{"compound": "InAl4BiSb4", "space_group": "R3m", "method": "HSE06+D3", "cell volume V (hexagonal axes) [Å³]": 889.2, "number of formula units Z": 3}